Simulation summary

ZrNb2N (P4/nmm) | GGA-PBEsol | density of electronic states g(E) within roughly 0.2 eV on either side of the Fermi level: 0.740 states/eV per atom | isotropic shear modulus μ (Hill approximation): 72.18 GPa | Young's modulus (Voigt–Reuss–Hill average): 193.8 GPa | elastic stiffness coefficient c11: 294.1 GPa | elastic stiffness coefficient c12: 161.5 GPa | elastic stiffness coefficient c13: 149.2 GPa
orthorhombic HgCd2S3 (Cmc2_1, #36), Li-on-Cd substitution, growth conditions giving the lowest defect formation energy | r2SCAN+rVV10 with HSE06 band edges | formation energy ΔE_f with the Fermi level at the center of the bandgap: 0.40 eV
TaNb2B3O12 (I41/amd), temperature: 300 | r²SCAN | lattice contribution to the c-axis thermal conductivity at 300 K from Boltzmann transport theory at the r2SCAN level: 35.43 W m-1 K-1
trigonal Rb3SrCd2Br9 (P-3m1, #164) | r2SCAN + SOC | hole-band spin splitting: 0.00 meV | α (VB spin splitting): 0.00 eV Å | conduction band spin-splitting energy: 0.00 meV | conduction-band spin-splitting coefficient α: 0.00 eV Å
monoclinic ZrF4 (P2_1/c, #14), Cl-on-F substitution, crystallographic site 4e, x/a = 0.14, y/b = 0.66, z/c = 0.52 | r2SCAN with HSE06 band edges (remark: further charges may be stable) | E(+2/+4) - E_VBM: 0.88 eV | E_CBM - E(+2/+4): 6.97 eV | E(+1/+2) - E_VBM: 2.15 eV | E_CBM - E(+1/+2): 5.69 eV | E(0/+1) - E_VBM: 2.34 eV | E_CBM - E(0/+1): 5.50 eV
Pd5Cu2Sn (I4/mmm) | r²SCAN | interband contribution to ε_2 at 3 eV: 11 | interband contribution to ε_2 at 5 eV: 5.8
triclinic HgUBr6 (P-1, #2) | r2SCAN+U | E_f: -1.17 eV atom⁻¹
orthorhombic Ta3Si (Pnma, #62) | r²SCAN | average Bader charge of Ta: 0.50 e | average Bader charge of Si: -1.51 e
triclinic K5Na3Mo4O16 (P1, #1), Na vacancy, 1a site at (0.34, 0.67, 0.68) | r2SCAN with HSE06 band edges | E(−1/0) - E_VBM: 1.77 eV | E_CBM - E(−1/0): 4.11 eV
orthorhombic TiMo3 (Immm, #71), (121) surface plane | r²SCAN | γ_surf: 3.07 J m-2
Rh (111)/monolayer GaSe | r2SCAN+rVV10 | unrelaxed work of separation W_sep: 1.248 J m-2 | vertical separation d_z at the interface: 2.277 Å | contact work function: 5.181 eV | E_vac(with sheet) − E_vac(without sheet): -0.753 eV
Ag (001) on top of HfO2 (111) (baddeleyite structure) | r2SCAN+rVV10 | film–substrate separation: 2.04 Å
orthorhombic Na2Mg2RuH8 (Pbam, #55), p-type carriers | r2SCAN + SOC (remark: The holes are so heavy that they may hop rather than move in bands, which the calculation assumes) | Seebeck coefficient α for a doping density of 1e+18/cm³ at 600 K: 757 μV K⁻¹ | Seebeck coefficient α for a doping density of 1e+19/cm³ at 600 K: 559 μV K⁻¹ | Seebeck coefficient α for a doping density of 1e+20/cm³ at 600 K: 361 μV K⁻¹ | Seebeck coefficient α for a doping density of 1e+21/cm³ at 600 K: 165 μV K⁻¹
Au5Sn (R32) | r²SCAN | interband contribution to ε_2 at 0.5 eV: 79 | interband contribution to ε_2 at 0.75 eV: 59 | interband contribution to ε_2 at 1 eV: 49 | interband contribution to ε_2 at 1.25 eV: 39 | interband contribution to ε_2 at 1.5 eV: 27 | interband contribution to ε_2 at 2 eV: 13
monoclinic Y2CoGe3 (Cm, #8) | r²SCAN | closest Co–Ge contact distance: 2.30 Å | closest Y–Ge contact distance: 2.89 Å
monoclinic TlRuCl6 (C2/c, #15) | r2SCAN+rVV10 | E_f: -0.88 eV atom⁻¹